AgAlTi2O6 (C2/m) by DFT (r2SCAN) => enthalpy of formation -2.82 eV/atom
Mg3RuIr2Sn3 (P-62m) by DFT (r2SCAN) => enthalpy of formation -0.32 eV/atom
MgSnPSb (No. 24) by DFT (PBEsol) => enthalpy of formation -0.16 eV/atom
ordered Sn0.5Ge0.5S0.5Te0.5 (No. 160) by DFT (PBEsol) => enthalpy of formation -0.26 eV/atom
LaZrPt2Ge2 (No. 164) by hybrid DFT (HSE06) => enthalpy of formation -1.19 eV/atom
ordered Ba0.5Sr0.5GaSi (No. 99) by DFT (PBEsol) => enthalpy of formation -0.33 eV/atom
NbPt3 (No. 59) by hybrid DFT (HSE06) (remark: doubtful: it includes the strain energy of another functional's geometry) => enthalpy of formation -0.82 eV/atom
KNbO2 (No. 189) by DFT (r2SCAN) => enthalpy of formation -2.22 eV/atom